Calculated properties

At the PET-MAD-S 1.6 (machine-learned potential) level, RbYIn₂I₆ (space group No. 146) shows a cell volume per atom of 47.9 Å3/atom.

According to r2SCAN+rVV10, Bi₂ZrSnS₆ (space group No. 11) has a cell volume per atom of 25.4 Å3/atom.

At the r2SCAN+U level, Bi₂NiTcO₆ (space group No. 15) shows a cell volume per atom of 12.6 Å3/atom.

According to r2SCAN+rVV10, AlTiNS₂ (space group No. 59) has a cell volume per atom of 17.8 Å3/atom.

At the r2SCAN+D3(BJ)-ATM level, CdGaSbTe (space group No. 160) shows a cell volume per atom of 31.4 Å3/atom.

According to MACE-MPA-0 (machine-learned potential), TlNiAlF₆ (space group No. 149) has a cell volume per atom of 16.2 Å3/atom.

At the PET-MAD-S 1.6 (machine-learned potential) level, Nb₁₂Bi₃Sb (space group No. 202) shows a cell volume per atom of 19.0 Å3/atom.

At the LDA level, CaSnCl4 (space group C2/m) shows a cell volume per atom of 26.3 Å3/atom.

At the AM05 level, BaCu2Al (space group R-3m) shows a cell volume per atom of 22.4 Å3/atom.

At the r²SCAN level, MoFeP2 (space group P63/mmc) shows a cell volume per atom of 13.4 Å3/atom.

At the r²SCAN level, LaCd₁₁ (space group No. 141) shows a cell volume per atom of 22.6 Å3/atom.

According to r2SCAN+rVV10, MnCo₂Pd (space group No. 99) (under an applied pressure of 6 GPa) has a cell volume per atom of 12.2 Å3/atom.